Calculated properties

La2HfZrP4 (space group P2/m) was studied in DFT (r2SCAN), where its interband ε2 (3 eV) equals 9.6 and its interband ε2 (5 eV) equals 10. Ti6C5S (space group No. 12) (at 9 GPa) was studied in MS2, where its density of states within about 0.4 eV of the Fermi level equals 0.273 states/eV per atom. LaCu4Al (space group No. 65) (element: Al) was studied in DFT (r2SCAN), where its surface energy of the lowest termination of the easiest face equals 0.94 J/m². TiH2 (space group No. 166) was studied in vdW-DF3-opt2, where its density equals 3.89 g/cm³ and its states at Fermi level equals 0.493 per eV per atom. In the lab, TiH2 (fcc, Fm-3m) shows a density of 3.738 g/cm³ (X-ray density). CaNiGeN (space group No. 129) was studied in DFT (r2SCAN), where its states at the Fermi level per eV per atom of its element (Ca 3d) equals 0.092, its states at the Fermi level per eV per atom of its element (Ni 3d) equals 0.34, its states at the Fermi level per eV per atom of its element (Ge 4s) equals 0.046, its states at the Fermi level per eV per atom of its element (Ge 4p) equals 0.29 and its states at the Fermi level per eV per atom of its element (N 2p) equals 0.19. Rh3Pd2B2 (space group No. 12) was studied in DFT (r2SCAN), where its states at the Fermi level equals 0.77 per eV per atom. Within r²SCAN+rVV10, Cs2La2CeSe6 (space group No. 12) is found to have an energy above hull of 49 meV/atom, a cohesive energy of 4.79 eV/atom and a density of 4.64 g/cm³. Li2Hf(OH)6 (space group No. 148) was studied in r²SCAN+rVV10, where its electron mass (in the ab plane) equals 0.54 m_e and its electron mass (along c) equals 0.58 m_e. Sn3Ge2 (space group No. 44) was studied in DFT (r2SCAN), where its lattice constant a equals 4.397 Å, its lattice constant b equals 4.397 Å, its lattice constant c equals 31.16 Å, its density equals 5.528 g/cm³, its mean distance to the nearest neighbour equals 2.660 Å and its shortest distance from Sn to its first shell of neighbours equals 2.666 Å. Within DFT (r2SCAN), La2ZnTi2O8 (space group P-4m2) is found to have a highest phonon frequency of 846 cm-1, a mean phonon frequency of 333 cm-1, a Debye temperature of the mean phonon frequency of 640 K, a widest phonon gap of 0 cm-1, a zero point energy of 62.0 meV/atom and an isochoric specific heat at 298 K of 0.451 J/(g K). HfZr3Co2 (space group No. 42) was studied in r²SCAN + SOC, where its orbital moments (spins along c, Co) equals 0.038 μB. PbSO4 (space group No. 62) was studied in r²SCAN shifted to the HSE06 gap + SOC, where its refractive index at long wavelengths equals 1.85, its electronic permittivity equals 3.42, its refractive index at 589 nm equals 1.88, its birefringence at long wavelengths equals 0.008, its birefringence at 589 nm equals 0.009 and its Abbe number equals 35. In the lab, it shows a refractive index of 1.88 (anglesite, at 589 nm, single value) and a size of the birefringence of 0.017 (anglesite, at 589 nm, gamma minus alpha). Within vdW-DF-cx, 3R-MoSe2 ((0001) biaxial strain, ε = -1.2%) is found to have a volume of 20.1 Å³ per atom. Within hybrid DFT (HSE06), CdZnS2 (space group No. 115) is found to have a theoretical band gap of 2.54 eV. Within DFT-PBEsol, Zn2GeSiN4 (space group No. 121) (uniaxially strained by -2% along [001]) is found to have a volume of 10.6 Å³ per atom. a-Sc0.9Ca0.1O1.45 deposited on GaN was studied in r²SCAN with hybrid band edges (remark: a learned potential made the glass; this method failed a lab check: barrier for electrons), where its electron barrier equals 1.965 eV. Li2PbGeO4 (space group No. 31) was studied in hybrid DFT (HSE06), where its theoretical least direct gap equals 4.41 eV, its theoretical band gap with spin-orbit coupling equals 4.06 eV and its theoretical least direct gap with spin-orbit coupling equals 4.10 eV. InSe (space group No. 59) was studied in r²SCAN+rVV10, where its nearest neighbours (In–Se) equals 2.56 Å. Sr3Ti2VO8 (space group No. 164) was studied in r²SCAN+U, where its quadrupole coupling size (V) equals 1.66 MHz and its highest NQR line (V) equals 0.355 MHz. Sc4BiS2 (space group No. 63) was studied in DFT (r2SCAN), where its volume equals 20.9 Å³ per atom. SnV2Cl6 (space group No. 12) was studied in r²SCAN+U+rVV10, where its nearest neighbours (V–Cl) equals 2.49 Å and its nearest neighbours (Sn–Cl) equals 2.81 Å. Ge4SiO4Te2Se4 (space group I-4) was studied in hybrid DFT (HSE06), where its theoretical least direct gap equals 2.75 eV. Within DFT (r2SCAN), CoNiPd2 (space group No. 2) is found to have an electrons per atom (filled shells, Co 3d) of 7.6, a band centre from the Fermi level (filled shells, Co 3d) of -2.99 eV, an electrons per atom (filled shells, Ni 3d) of 8.8, a band centre from the Fermi level (filled shells, Ni 3d) of -1.96 eV, an electrons per atom (filled shells, Pd 4d) of 9.4 and a band centre from the Fermi level (filled shells, Pd 4d) of -3.16 eV. Within RPBE, the (10-1) surface of V2S3 (space group P21/m) is found to have an adsorption energy of CO by RPBE of -0.48 eV.